DFT results

formula	space group	functional	interband part of Im ε(ω) at a photon energy of 3 eV	interband part of Im ε(ω) at a photon energy of 5 eV
GaPdSrSi2	I-4m2, no. 119	r²SCAN	18	7.5